DFT results

Within r2SCAN+rVV10, Au substituting for Ta (site 1 of 2) in 4Hb-TaSe2 (P63/mmc) (25% Au) is found to have a density of states within about 0.4 eV of the Fermi level of 0.617 states/eV per atom.
Within r2SCAN, Ni₃CoSi₈ (Fmmm, No. 69) is found to have a density of states within about 0.4 eV of the Fermi level of 0.153 states/eV per atom.
Within rev-vdW-DF2, Ba6InGaO10 (I-42m) (-1.5% biaxial strain in the (001) plane) is found to have a density of states within about 0.4 eV of the Fermi level of 1.040 states/eV per atom.
Ta₆As₅P (P6̄2m, No. 189) was studied in PBEsol, where its density of states within about 0.4 eV of the Fermi level equals 0.179 states/eV per atom.
Within HSE12, Co2Ru4Ni6Cu3 (C2/m) (-0.75% uniaxial strain along [010]) is found to have a density of states within about 0.4 eV of the Fermi level of 0.351 states/eV per atom, a spin polarisation near the Fermi level of 3.45 % and a largest spin moment on one atom of 2.421 μB.
Bi₄Zr₄Ag₃Zn (I4mm, No. 107) was studied in BEEF-vdW, where its density of states within about 0.4 eV of the Fermi level equals 0.847 states/eV per atom.
Magnesium replacing tin (Mg_Sn) in Co2Si-type SnPd₂ (sublattice concentration 1/8) was studied in r2SCAN, where its density of states within about 0.4 eV of the Fermi level equals 0.307 states/eV per atom.
Within AM05, Al₃ZrHf₁₂ (P4/mmm, No. 123) is found to have a density of states within about 0.4 eV of the Fermi level of 1.019 states/eV per atom.
Within r2SCAN, gallium replacing cobalt (Ga_Co) in SnCo₂Mn (Fm3̄m, No. 225) (6.25% Ga-doped) is found to have a density of states within about 0.4 eV of the Fermi level of 0.382 states/eV per atom, a spin polarisation near the Fermi level of 13.97 %, a net spin moment of the cell of 44.21 μB and a largest spin moment on one atom of 3.560 μB.
Within r2SCAN, silicon replacing aluminum (Si_Al) in AlCuPt₂ (P4/mmm, No. 123) (12.5% Si-doped) (remark: doubtful: the k-mesh, or the interpolation on it, may be too coarse) is found to have a density of states within about 0.4 eV of the Fermi level of 0.206 states/eV per atom.
Pt2Pd2Zn (C2/m) was studied in LDA, where its density of states within about 0.4 eV of the Fermi level equals 1.012 states/eV per atom.
Within r2SCAN, TaTi (Pmmn, No. 59) is found to have a density of states within about 0.4 eV of the Fermi level of 1.317 states/eV per atom.
A neutral hydrogen interstitial (Hᵢ) in Nb₃TiC₂N₂ (R3m, No. 160) (32 atoms/cell) was studied in LDA, where its density of states within about 0.4 eV of the Fermi level equals 0.321 states/eV per atom.
Within PBEsol, Sn₃Pd (Cmce, No. 64) (under biaxial strain of +1% in the (100) plane) is found to have a density of states within about 0.4 eV of the Fermi level of 0.368 states/eV per atom and a mean in-plane stress, positive in tension of 1.569 GPa.
Within TASK, Pt₉VSc₂ (P4/mmm, No. 123) is found to have a density of states within about 0.4 eV of the Fermi level of 0.632 states/eV per atom and a spin polarisation near the Fermi level of 28.58 %.
Within HSE06, Np₂Te₅ (P4₂/nmc, No. 137) is found to have a density of states within about 0.4 eV of the Fermi level of 0.534 states/eV per atom and a spin polarisation near the Fermi level of 46.92 %.
Within rev-vdW-DF2, ReSnNb₂Se₈ (Cm, No. 8) (remark: doubtful: the average over energy may be far from the value at the Fermi level itself, and can even change the other way) is found to have a density of states within about 0.4 eV of the Fermi level of 0.421 states/eV per atom.
TaTeSe₃ (Ama2, No. 40) was studied in PBEsol, where its density of states within about 0.4 eV of the Fermi level equals 0.313 states/eV per atom and its energy of mixing from TaTe4 and TaSe4 in the P4/mcc structure equals -2.423 meV/atom.
VAg₃Sc₃Te₈ (R3̄m, No. 166) (under 3 GPa pressure) was studied in HSE06, where its density of states within about 0.4 eV of the Fermi level equals 0.173 states/eV per atom, its spin polarisation near the Fermi level equals 11.39 % and its largest spin moment on one atom equals 2.000 μB.
CoCdO₂ (P4/mmm, No. 123) was studied in r2SCAN, where its density of states within about 0.4 eV of the Fermi level equals 0.333 states/eV per atom, its spin polarisation near the Fermi level equals -79.97 %, its shear modulus (Hill average) equals 61.31 GPa, its Young's modulus (Hill average) equals 163.5 GPa, its largest spin moment on one atom equals 2.686 μB and its energy of mixing from CdO and CoO in the Fm-3m structure equals 128.2 meV/atom.
Within LDA, ordered Sn₀.₄Si₀.₂Ge₀.₄ (Imm2, No. 44) is found to have a density of states within about 0.4 eV of the Fermi level of 0.110 states/eV per atom.
Cadmium replacing indium (Cd_In) in BiInAu₂Ba (I4̄m2, No. 119) (sublattice concentration 1/5) was studied in PBEsol, where its density of states within about 0.4 eV of the Fermi level equals 0.467 states/eV per atom.
Within rev-vdW-DF2, W3MoSe4Te4 (Pm) (+3% biaxial strain in the (001) plane, other dimensions held) is found to have a density of states within about 0.4 eV of the Fermi level of 0.329 states/eV per atom, an energy relative to the unstrained cell of 24.24 meV/atom and a mean in-plane stress, positive in tension of 5.055 GPa.
A neutral technetium-on-lithium antisite defect (Tc_Li) in TcLiF₆ (Fm3̄m, No. 225) (32 atoms/cell) was studied in r2SCAN+D3(BJ)-ATM (remark: doubtful: the average over energy may be far from the value at the Fermi level itself, and can even change the other way), where its density of states within about 0.4 eV of the Fermi level equals 0.876 states/eV per atom.